Calculated properties

According to r2SCAN shifted to the HSE06 gap, Zn4NaAs3 (R-3m) has a calculated optical absorption onset relative to Eg of 0.81 eV, an energy at which direct absorption first reaches 10 per micrometre of 1.92 eV, a 589 nm absorption coefficient due to k-conserving transitions of 22 per μm and an ideal solar cell efficiency η (thickness L = 0.5 μm, direct absorption) of 15.8 %.